ZnP2N4 (R-3)
functional: r2SCAN meta-GGA
K/G: 2.09
longitudinal elastic wave velocity (v_l): 9.48 km/s
transverse sound velocity: 5.12 km/s
mean sound velocity v_m: 5.72 km/s
Debye temperature θ_D: 776 K
minimum lattice thermal conductivity κ_min: 2.3 W/(m K)

orthorhombic HoNiAl₂ (010) (No. 63), Ho termination above 2 Al
functional: r2SCAN meta-GGA
surface energy σ: 1.49 J/m²

trigonal SrCa₂P₂ (No. 164)
functional: r²SCAN+rVV10
rms displacement of Sr along c at 298 K: 0.102 Å
rms displacement of Sr perpendicular to c at 298 K: 0.111 Å
rms displacement of Ca along c at 298 K: 0.111 Å
rms displacement of Ca perpendicular to c at 298 K: 0.100 Å
rms displacement of P along c at 298 K: 0.106 Å
rms displacement of P perpendicular to c at 298 K: 0.096 Å

rhombohedral Gd₂Fe₁₇
functional: r2SCAN meta-GGA
interband imaginary permittivity ε″ at 3 eV: 17
interband imaginary permittivity ε″ at 5 eV: 6.2